{"compound": "L21 Au2HfIn", "method": "r²SCAN", "superconducting gap Δ [meV]": 0.055, "London magnetic penetration depth [nm]": 42, "coherence length ξ [nm]": 2400, "Sommerfeld constant γ including the electron-phonon factor (1 + λ) [mJ/(K² mol of formula units)]": 3.7, "N(E_F) for both spins [per eV per atom]": 0.27, "plasma energy ħω_p [eV]": 5.7}
{"compound": "CaLa2HfAs4", "space_group": "P2/m", "method": "r2SCAN+rVV10", "K_0 [GPa]": 78}
{"compound": "LiNbO3-type MgTiO3", "space_group": "R3c", "system": "electrons", "method": "r2SCAN + spin-orbit coupling", "highest power factor normalised by the relaxation time at 300 K [×10¹⁰ W/(m K² s)]": 36, "highest power factor normalised by the relaxation time at 600 K [×10¹⁰ W/(m K² s)]": 48, "highest power factor normalised by the relaxation time at 900 K [×10¹⁰ W/(m K² s)]": 48}
{"compound": "Co4(C2O4)(PO4)2·2H2O", "space_group": "P21/c", "method": "r2SCAN+U+rVV10", "effective mass of holes at 5° to the a-axis [m0]": 8.2, "hole effective mass along [010] [m0]": 9.0, "hole effective mass at 5° from the normal to the ab plane [m0]": 27}
{"compound": "InAlAs2", "space_group": "R3m", "system": "Mg_Al, at the allowed chemical potentials that minimize its formation energy", "method": "r2SCAN+rVV10 with HSE06 band edges", "defect formation energy of the 0 charge state for E_F at the valence band edge [eV]": 0.70, "defect formation energy of the -1 charge state for E_F at the valence band edge [eV]": 0.74}
{"compound": "La3Ag4Ga2", "space_group": "C2/m", "method": "r²SCAN", "K_0 [GPa]": 60}
{"compound": "Lu6CuSn2", "space_group": "P-62m", "method": "r2SCAN+rVV10", "K_0 [GPa]": 70}
{"compound": "SrNiF4", "system": "thin film exposing the (010) face, roughly 7 angstroms thick, using the ordered phase's crystallographic axes, outermost fluorine atoms replaced by chlorine", "method": "HSE12s", "theoretical band gap [eV]": 6.3}
{"compound": "CrRh6Zn5", "space_group": "Cmmm", "method": "r²SCAN", "C11 [GPa]": 329, "C12 [GPa]": 101, "C13 [GPa]": 164, "C22 [GPa]": 329, "C23 [GPa]": 161, "C33 [GPa]": 269}
{"compound": "Mn3GeO8", "space_group": "Pmmm", "method": "r²SCAN", "remark": "without scattering by spins", "lattice thermal conductivity along the a axis at 300 K from the Boltzmann transport equation with r2SCAN [W m⁻¹ K⁻¹]": 30.75, "κ_lat,b (300 K, BTE, r2SCAN) [W m⁻¹ K⁻¹]": 33.96, "κ_ph ∥ c (300 K, BTE, r2SCAN) [W m⁻¹ K⁻¹]": 65.57, "isotopically pure average lattice thermal conductivity at 300 K (r2SCAN, BTE) [W m⁻¹ K⁻¹]": 44.23, "lattice thermal conductivity along the most conductive direction at 300 K (BTE, r2SCAN) [W m⁻¹ K⁻¹]": 65.57}
{"compound": "MgNi4Zn8", "space_group": "I4/mmm", "method": "r²SCAN", "magnesium electric field gradient (V_zz) [×10²¹ V/m²]": 0.78, "asymmetry parameter η of the Mg EFG tensor": 0.00, "absolute value of eQV_zz/h at the magnesium nucleus [MHz]": 3.78, "position of the highest-frequency peak in the magnesium NQR spectrum [MHz]": 1.13, "nickel electric field gradient (V_zz) [×10²¹ V/m²]": -3.12, "asymmetry parameter η of the Ni EFG tensor": 0.21}
{"compound": "RbTlAu2Se2", "space_group": "Amm2", "method": "r2SCAN+rVV10", "m_e* [m0]": 0.55}